First-principles data

Crystal & Space group & Functional & Formation energy [eV per atom] \\
\hline
Zr6PtBiSb & P-6 & DFT (r2SCAN) & -0.72 \\
Sc2AsSe & P4/mmm & TPSS & -1.63 \\
Na2FeTeO6 & R3 & r2SCAN+U & -1.56 \\
Ti2PtN & R-3m & DFT (r2SCAN) & -1.40 \\
NaSrLaBr6 & P3 & DFT (r2SCAN) & -2.35 \\
Ta4Mo3Pt & Pmmm & DFT (r2SCAN) & -0.33 \\
MgIrPdIn & F-43m & DFT (r2SCAN) & -0.51 \\
Sc4InSiN2 & P-6m2 & DFT (r2SCAN) & -1.34 \\
ScRu2 & Fd-3m & DFT (r2SCAN) & -0.36 \\
KTa2Te4 & C2/m & vdW-DF3-opt2 & -0.51 \\
Sr2Pt5Si4 & Fmmm & DFT (r2SCAN) & -0.88 \\
Cu5Ge & R32 & DFT (r2SCAN) & 0.01 \\